{"compound": "HI2", "space_group": "C2/m, No. 12", "method": "r2SCAN+rVV10", "width of the hyperbolic region [eV]": 2.14, "interband ε_2 averaged over 800–2500 nm": 7.7}